DFT results

When Po at the Bi position in Bi14MoO24 (P1, No. 1) is calculated with the study of a defect in HSE06 (with r2SCAN's lattice and size correction), the defect acceptor ionization energy EA − EV calculated with HSE06 is 2.97 eV, the HSE06 ionization energy of the deepest defect level, measured from the nearer band edge is 0.94 eV and the EC − ED of the dopant (HSE06) is 0.94 eV.